First-principles data

r²SCAN shifted to the HSE06 gap predicts that BiIrO6Y (space group #163) has a calculated absorption threshold measured from the band-gap energy of 0.25 eV, a threshold energy for direct absorption of 10 per micrometer of 1.18 eV, an absorption coefficient at 589 nm from direct transitions of 27 per μm and an ideal solar cell efficiency for a 0.5 μm thick absorber with direct absorption only of 23.2 %. r²SCAN shifted to the HSE06 gap + spin-orbit coupling gives RbTe2Y (space group #194) a calculated absorption threshold measured from the band-gap energy of 0.92 eV, a threshold energy for direct absorption of 10 per micrometer of 2.80 eV, an absorption coefficient at 589 nm from direct transitions of 0.00 per μm and an ideal solar cell efficiency for a 0.5 μm thick absorber with direct absorption only of 5.4 %. r²SCAN shifted to the HSE06 gap predicts that CaLi3P2 (space group #71) has a calculated absorption threshold measured from the band-gap energy of 0.49 eV, a threshold energy for direct absorption of 10 per micrometer of 2.69 eV, an absorption coefficient at 589 nm from direct transitions of 2.3 per μm and an ideal solar cell efficiency for a 0.5 μm thick absorber with direct absorption only of 17.9 %. r²SCAN+rVV10 shifted to the HSE06 gap gives Rb3AcPu2S6 (space group C2/m) a calculated absorption threshold measured from the band-gap energy of 0.47 eV, a threshold energy for direct absorption of 10 per micrometer of 3.88 eV, an absorption coefficient at 589 nm from direct transitions of 0.00 per μm and an ideal solar cell efficiency for a 0.5 μm thick absorber with direct absorption only of 7.0 %. r²SCAN+rVV10 shifted to the HSE06 gap predicts that Br8Hg2Ru (space group #2) has a calculated absorption threshold measured from the band-gap energy of 0.01 eV and a threshold energy for direct absorption of 10 per micrometer of 1.41 eV. r²SCAN+rVV10 shifted to the HSE06 gap gives MgIn2Se2S2 (space group R-3m) a calculated absorption threshold measured from the band-gap energy of 0.14 eV, a threshold energy for direct absorption of 10 per micrometer of 3.29 eV, an absorption coefficient at 589 nm from direct transitions of 0.00 per μm and an ideal solar cell efficiency for a 0.5 μm thick absorber with direct absorption only of 15.3 %. r²SCAN shifted to the HSE06 gap + spin-orbit coupling predicts that α-NaFeO2-type BiKSe2 has a calculated absorption threshold measured from the band-gap energy of 0.34 eV, a threshold energy for direct absorption of 10 per micrometer of 1.82 eV, an absorption coefficient at 589 nm from direct transitions of 20 per μm and an ideal solar cell efficiency for a 0.5 μm thick absorber with direct absorption only of 22.7 %. r²SCAN shifted to the HSE06 gap gives CsIrO8P2 (space group #12) a calculated absorption threshold measured from the band-gap energy of 0.02 eV, a threshold energy for direct absorption of 10 per micrometer of 1.57 eV and an ideal solar cell efficiency for a 0.5 μm thick absorber with direct absorption only of 31.0 %.